First-principles data

[DFT (r2SCAN)] Er2Be2GeO7 (P-421m), at 300 K: frequency ω at which the normalized cumulative κL of 100 nm grains reaches 50% = 64 cm-1, frequency ω at which the normalized cumulative κL of 100 nm grains reaches 90% = 325 cm-1
[DFT (r2SCAN)] Rh5CaSb2 (Immm, orthorhombic): ρλ along the worst axis = 16.5 ×10⁻¹⁶ Ω m²
[hybrid DFT (HSE06)] delta-GaSe (P63mc), F on Se's site, site 2a at 0 0 0.36: charge-state transition level (0/+) referenced to the VBM = 0.84 eV, charge-state transition level (0/+) under the CBM = 1.02 eV, charge-state transition level (-/0) referenced to the VBM = 0.97 eV, charge-state transition level (-/0) under the CBM = 0.89 eV
[DFT (r2SCAN)] CdAg2SiSeS3 (Cm, monoclinic): ion-clamped dielectric constant = 6.16, ionic part of the relative permittivity = 3.16, refraction index = 2.48, birefringence δ = 0.063, normal-incidence reflectivity from ε∞ = 0.181, electronic polarizability = 27.8 Å³ per formula unit